Computed values

* triclinic CoCuAs4 in No. 2: GGA-PBE volume of the conventional unit cell 106.3 Å³, number of atoms in the cell 6